Computed values

We ran r²SCAN+rVV10 on GdTbO2Br2 [P4mm] and found that its net magnetic moment excluding Tb 4f moments is 0.00 μB per formula unit.